rutile GeO2 (P42/mnm), Si on Ge's site next to Si on Ge's site
functional: PBE0
binding energy Eb ((Si(Ge)-Si(Ge)) (q = 0) formed from Si(Ge) (q = 0) + Si(Ge) (q = 0), isolated defects minus complex): -0.03 eV

Zr4C2P (Cmcm, No. 63)
functional: r²SCAN
interband imaginary permittivity ε″ at 3 eV: 12
interband imaginary permittivity ε″ at 5 eV: 9.1

FeRu4Ir4 (I4/mmm, No. 139)
functional: r²SCAN
bare intraband plasma frequency ħω_p: 5.10 eV
minimum Drude plasma frequency over polarization directions: 4.86 eV
−ε′/ε″ (633 nm): 0.55
αs (opaque sample): 23 %
luminous transmittance of a 10 nm thick film: 8 %
hyperbolic bandwidth: 0.00 eV

C12H6MnN2O4 (C2/c, No. 15)
functional: r2SCAN+rVV10
remark: without LO-TO splitting
highest optical phonon frequency at Γ: 3209 1/cm